Computed values

According to PBEsol+DMFT, Nb [R-3m] has an electronic specific-heat coefficient γ of 3.852 mJ/(mol K²). Experiment gives Nb (Im-3m) a Sommerfeld coefficient of 7.9 mJ/(mol K²) (low-temperature calorimetry).
At the PBEsol+DMFT level, monoclinic CrPd2O6 [#12] shows an electronic specific-heat coefficient γ of 65.907 mJ/(mol K²).
At the PBEsol+DMFT level, hexagonal V2ZnN [#194] shows an electronic specific-heat coefficient γ of 9.304 mJ/(mol K²).
According to PBEsol+DMFT, tetragonal ordered Ni3In0.5Al0.25Ga0.25 [#139] (-2.4% biaxial strain in the (001) plane) has an electronic specific-heat coefficient γ of 22.264 mJ/(mol K²).
At the PBEsol+DMFT level, tetragonal NiZn2Si [#139] (on the lattice of NiCu2Si) shows an electronic specific-heat coefficient γ of 3.264 mJ/(mol K²).
According to PBEsol+DMFT, tetragonal CaCoRuGe2 [#119] has an electronic specific-heat coefficient γ of 8.320 mJ/(mol K²).
At the PBEsol+DMFT level, RuPt2AgCu4 [R-3m] shows an electronic specific-heat coefficient γ of 32.496 mJ/(mol K²).
At the PBEsol+DMFT level, the (100) facet of orthorhombic Ta3Nb2Fe [#65] (9.0 Å film) shows an electronic specific-heat coefficient γ of 22.818 mJ/(mol K²).
According to PBEsol+DMFT, a (10-10)-cut slab of Ti6CuTe2 (about 12 Å thick (on the ordered crystal's own axes), with Hf for the outermost Ti) has an electronic specific-heat coefficient γ of 40.482 mJ/(mol K²).
According to PBEsol+DMFT, B2 VRu [Pm-3m] has an electronic specific-heat coefficient γ of 10.048 mJ/(mol K²).
At the PBEsol+DMFT level, Sc4RhCo3 [P4/mmm] shows an electronic specific-heat coefficient γ of 13.704 mJ/(mol K²).
According to PBEsol+DMFT, monoclinic AuNiS2 [#15] has an electronic specific-heat coefficient γ of 6.952 mJ/(mol K²).
According to PBEsol+DMFT, tetragonal RuPt [#129] has an electronic specific-heat coefficient γ of 4.880 mJ/(mol K²).
At the PBEsol+DMFT level, hexagonal Nb2CrFe3 [#194] (+1.2% uniaxial strain along [0001]) shows an electronic specific-heat coefficient γ of 38.964 mJ/(mol K²).
According to PBEsol+DMFT, hexagonal NiSn [#194] has an electronic specific-heat coefficient γ of 2.958 mJ/(mol K²).
According to PBEsol+DMFT, orthorhombic IrNi5 [#65] (-2.25% biaxial strain in the (010) plane) has an electronic specific-heat coefficient γ of 39.144 mJ/(mol K²).
According to PBEsol+DMFT, tetragonal TiCo4Cu3 [#139] (on the lattice of TiCo4Al3) has an electronic specific-heat coefficient γ of 77.752 mJ/(mol K²).
At the PBEsol+DMFT level, Ti5Mo3 [P4/mmm] shows an electronic specific-heat coefficient γ of 35.696 mJ/(mol K²).
According to PBEsol+DMFT, orthorhombic Nb3VMo2Si2 [#25] has an electronic specific-heat coefficient γ of 11.736 mJ/(mol K²).
At the PBEsol+DMFT level, monoclinic V2MoTe6 [#12] shows an electronic specific-heat coefficient γ of 6.723 mJ/(mol K²).
At the PBEsol+DMFT level, hexagonal Sc2FeCo3 [#194] shows an electronic specific-heat coefficient γ of 33.594 mJ/(mol K²).
At the PBEsol+DMFT level, monoclinic Pd3Se4 [#12] shows an electronic specific-heat coefficient γ of 7.385 mJ/(mol K²).
At the PBEsol+DMFT level, monoclinic ordered Zr0.5Ti0.5GeSi [#12] shows an electronic specific-heat coefficient γ of 4.383 mJ/(mol K²).
According to PBEsol+DMFT, MnB3 [C2/m] has an electronic specific-heat coefficient γ of 18.772 mJ/(mol K²).
At the PBEsol+DMFT level, VPd3 [Pm-3m] (+4.5% uniaxial strain along [001]) (remark: doubtful: differences from other cells or methods may come from unequal k-meshes, smearings or other settings) shows an electronic specific-heat coefficient γ of 72.40 mJ/(mol K²).
At the PBEsol+DMFT level, tetragonal ZrTiPd [#129] shows an electronic specific-heat coefficient γ of 7.689 mJ/(mol K²).
According to PBEsol+DMFT, tetragonal MgCoCu2B [#123] has an electronic specific-heat coefficient γ of 17.870 mJ/(mol K²).
According to PBEsol+DMFT, CaCoSb2 [P4/nmm] (at 6 GPa) has an electronic specific-heat coefficient γ of 13.784 mJ/(mol K²).
According to PBEsol+DMFT, tetragonal Y4Rh4PbSi3 [#107] has an electronic specific-heat coefficient γ of 17.26 mJ/(mol K²).
At the PBEsol+DMFT level, TiW3 [P4/mmm] shows an electronic specific-heat coefficient γ of 8.440 mJ/(mol K²).
According to PBEsol+DMFT, tetragonal Ca3LaFe4C4 [#107] has an electronic specific-heat coefficient γ of 25.68 mJ/(mol K²).
At the PBEsol+DMFT level, B2 TaRu [#221] (at 4.5 GPa) shows an electronic specific-heat coefficient γ of 9.438 mJ/(mol K²).